Simulation summary

According to r2SCAN, TiInC [C2/m, monoclinic] has a net magnetic moment of 0.00 μB/formula unit.